Computed values

Calculations on CeLi2P2 (P4/nmm) with MACE-MPA-0 (machine-learned potential) yield a cell volume V of 171.3 Å³ and a number of formula units Z of 2.

Calculations on rhombohedral perovskite BiAlO3 with rSCAN yield a cell volume V (hexagonal axes, Z = 6) of 329.5 Å³.

With DFT (r2SCAN), we obtain for Ta3Al5 (Pmmm) a cell volume V of 128.8 Å³ and a number of formula units Z of 1.

Calculations on cubic potassium niobate with MACE-MPA-0 (machine-learned potential) yield a cell volume V (Z = 1) of 66.77 Å³.

With DFT (PBEsol), we obtain for Hf2IrAl5 (C2/m) a cell volume V (Z = 2) of 266.9 Å³ and a volume per atom of 16.68 Å³.

Calculations on InPS4 (I-4) with vdW-DF3-opt2 yield a cell volume V of 287.3 Å³ and a number of formula units Z of 2.

Calculations on PdPtGeSi (Pm) with DFT (PBEsol) yield a cell volume V (8 atoms) of 123.0 Å³ and a volume per atom of 15.37 Å³.

Calculations on AlB5N6 (P3m1) with PET-MAD-S 1.6 (machine-learned potential) yield a cell volume V (Z = 1) of 79.59 Å³.